First-principles data

## Pt2RbO3 (R-3m)
DFT-r2SCAN results
energy of formation: -0.85 eV/atom

## LaNiPdAs2 (P4/nmm)
DFT-r2SCAN results
quadrupole coupling size (Ni): 2.22 MHz
highest NQR line (Ni): 1.11 MHz

## wurtzite gallium mononitride, migration of the O interstitial, charge state 0
RPA+ on r2SCAN's orbitals results
remark: this method missed its lab check
migration barrier (within the (0 0 1) plane): 1.79 eV

## ordered Rb1.5Li1.5Sb (R-3m)
r2SCAN+rVV10 results
electrons per atom (filled shells, Rb 4p): 6.0
band centre from the valence band top (filled shells, Rb 4p): -11.60 eV
electrons per atom (filled shells, Sb 5s): 1.7
band centre from the valence band top (filled shells, Sb 5s): -7.38 eV
electrons per atom (filled shells, Sb 5p): 4.7
band centre from the valence band top (filled shells, Sb 5p): -0.43 eV

## α-CrPO4-type SrCo2FeP3O12
r2SCAN+U results
electrons per atom (filled shells, Co 3d): 7.2
band centre from the valence band top (filled shells, Co 3d): -2.53 eV
electrons per atom (filled shells, Fe 3d): 5.6
band centre from the valence band top (filled shells, Fe 3d): -6.60 eV
electrons per atom (filled shells, P 3p): 1.0
band centre from the valence band top (filled shells, P 3p): -5.99 eV

## Ga3PdIr2 (P4/mmm)
MACE-MPA-0 (machine-learned potential) results
shear modulus (Hill average): 42.66 GPa
Young's modulus (Hill average): 119.2 GPa
elastic constant C11: 277.3 GPa
elastic constant C12: 128.7 GPa
elastic constant C13: 181.8 GPa
elastic constant C33: 211.2 GPa

## amorphous Co80Hf20
DFT-r2SCAN results
remark: a learned potential made the glass
harmonic heat capacity (500 K): 0.294 J/(g K)
harmonic heat capacity (600 K): 0.296 J/(g K)

## cubic spinel cadmium indium oxide
r2SCAN+D3(BJ) results
lowest optical phonon at the zone centre (negative if imaginary): 85.66 cm⁻¹
mean electronic relative permittivity: 4.351
long-wavelength refractive index (mean over directions): 2.086
birefringence (extraordinary less ordinary index): 0.000